Calculated properties

Fe4GaAl5 intermetallic (space group Pmmm, orthorhombic) was studied in r2SCAN, where its percent change of axes for 1 percent of volume (a) equals 0.21, its percent change of axes for 1 percent of volume (b) equals 0.62 and its percent change of axes for 1 percent of volume (c) equals 0.16.